## Y₂AsSe [P4/mmm, #123]
r2SCAN results
Fermi-level density of states: 0.31 per eV per atom

## Sn₆ScLi₅ [P2/m, #10]
r2SCAN results
Fermi-level density of states: 0.28 per eV per atom